* CaSe (space group No. 160): AM05 calculated E_g (direct) 2.821 eV [measured: CaSe (NaCl structure, Fm-3m): smallest direct gap = 4.9 eV (2 K, at X)]
* wurtzite-derived Mg2SbN3: r2SCAN shifted to the HSE06 gap calculated absorption onset relative to the band gap 0.05 eV, energy at which direct absorption first reaches 10 per micrometre 3.52 eV, direct optical absorption coefficient α at λ = 589 nm 0.00 per μm, η_max of an ideal 0.5 μm thick solar cell (direct transitions only) 7.6 %
* ZnIn2TeSe3 (space group No. 1), substitutional N impurity at the Se site (N_Se), 1a site, fractional coordinates 0.39, 0.92, 0.26, growth limit where the defect forms most readily: r2SCAN+rVV10 with HSE06 band edges (remark: further charges may be stable) formation energy (charge 0, Fermi level at VBM) 3.00 eV, formation energy (charge -1, Fermi level at VBM) 3.61 eV
* Ba3MgRe2O9 (space group No. 164): r²SCAN Curie–Weiss temperature -379 K
* R-phase TiNi (space group No. 147): r²SCAN lightness (L*) 73, colour parameter a* 3, CIELAB b* -6, chroma C* 7
* IrPdAs (space group No. 129): r²SCAN cell volume per atom 16 Å^3/atom
* Rb2Sc2NpTe6 (space group No. 12): r2SCAN+rVV10 calculated E_g (direct) 1.08 eV, calculated energy gap including spin-orbit interaction 0.73 eV
* CaPd2Zn2 (space group No. 139): r²SCAN cell volume per atom 18 Å^3/atom